Simulation summary

| compound | space group | method | result |
|---|---|---|---|
| Zr5Zn | P4/mmm, tetragonal | r²SCAN | elastic modulus c11 137 GPa; elastic modulus c12 51.7 GPa; elastic modulus c13 86.8 GPa; elastic modulus c33 113 GPa; elastic modulus c44 61.8 GPa; elastic modulus c66 27.1 GPa |
| Li3Ni2SbO6 | C2/m, monoclinic | r2SCAN+U | elastic modulus c46 -18.5 GPa |
| Ag2RuO2F4 | C2/m, monoclinic | r2SCAN+rVV10 | elastic modulus c44 2.1 GPa; elastic modulus c55 4.7 GPa; elastic modulus c66 11.8 GPa; elastic modulus c15 0.0 GPa; elastic modulus c25 -3.4 GPa; elastic modulus c35 -2.3 GPa |
| G-phase Ta6Fe16Si7 | Fm-3m, cubic | r²SCAN | elastic modulus c11 316 GPa; elastic modulus c12 131 GPa; elastic modulus c44 101 GPa |